Simulation summary

Calculations on tetragonal PrVO4 (I41/amd, tetragonal) with r2SCAN+rVV10 (remark: 4f moments left out) yield a net spin moment of 0.00 μB per atom.
With r2SCAN+rVV10, we obtain for a (0001)-oriented surface of lithium bismuth tin telluride (LiBiSnTe3) (P3m1, trigonal) an E_surf of 0.35 J/m2.
With r2SCAN, we obtain for lithium rhodium oxide (LiRh7O12) (R3, rhombohedral) a calculated energy band gap of 0.00 eV.
With PBEsol, we obtain for Li2CdGeSe2Te2 (Fmm2, orthorhombic) (ε_biax = +2% in the (010) plane, all other strains zero) a minimum optical phonon frequency ω_min at the Γ point (imaginary modes negative) of 40.39 cm⁻¹.
With HSE12s, we obtain for the Zr-Ti-Mo-Zn compound ZrTi2MoZn2 (Cmmm, orthorhombic) (uniaxial [001] strain of -1.5%) a calculated energy band gap of 0.00 eV.
Calculations on the point defect Mg_{In} in indium titanium oxide (In2Ti2O7) (C2/m, monoclinic) with DD-RSH-CAM yield an ε(1−/0) − E_v of 2.01 eV and an E_c − ε(1−/0) of 4.14 eV.
Calculations on P63mc CdS(10-10) on F-43m SiC(100) with r2SCAN+rVV10 yield a closest atomic contact across the interface of 1.78 Å.
With PBEsol, we obtain for manganese titanium fluoride (MnTiF6) (P-1, triclinic) (under biaxial strain of -2% in the (010) plane) (remark: doubtful) an electron band mass of 3.25 m0.
Calculations on YHf2Ir3 (P4/mmm) with r2SCAN yield a NN Hf–Ir separation of 2.74 Å and a NN Y–Ir separation of 3.09 Å.
With PET-OMat-S (machine-learned potential), we obtain for silver titanium sulfide (Ag4TiS4) (I-42m, tetragonal) a Voigt–Reuss–Hill shear modulus of 15.66 GPa, an E_Hill of 42.03 GPa, an elastic stiffness constant C11 of 75.42 GPa, an elastic stiffness constant C12 of 37.13 GPa, an elastic stiffness constant C13 of 32.48 GPa and an elastic stiffness constant C33 of 52.09 GPa.
With r2SCAN+rVV10, with independent particles, we obtain for cadmium aluminum tin antimonide (CdAl2SnSb4) (I-4, tetragonal) (gap: own, wavelength: 365, period: 100, width: 30, height: 150) a film refractive index at 365 nm of 3.89 and a film extinction coefficient at 365 nm of 2.56.
Calculations on gold antimonide (AuSb3) (R-3m, rhombohedral) with r2SCAN+rVV10 yield a mean Au Bader volume of 24.0 Å^3 and a mean Sb Bader volume of 26.0 Å^3.
With r2SCAN+U, we obtain for BaFeTeO6 (P312, trigonal) a bulk modulus K of 93 GPa.
With r2SCAN+rVV10, we obtain for CeBr2Cl2 (P2/c) a Pugh's ratio B/G of 2.31, a longitudinal wave velocity of 2.08 km/s, a speed of sound (transverse waves) of 1.09 km/s, a Debye sound velocity v_D of 1.22 km/s, a θ_Debye of 113 K and a κ_min of 0.23 W/m·K.
Calculations on Cs2CdV2O6Cl2 (Cm, monoclinic) with r2SCAN yield an ion-clamped dielectric constant of 3.19, an ionic part of the relative permittivity of 6.46, a real part of the refractive index of 1.79, an optical anisotropy Δn of 0.087, a reflectivity below the band gap of 0.079 and a high-frequency polarizability α_∞ of 27.7 Å³ per formula unit.
With r2SCAN+U+rVV10, we obtain for cesium molybdenum bromide (CsMo2Br7) (I41/amd, tetragonal) a formation energy from the elements of -1.09 eV atom⁻¹.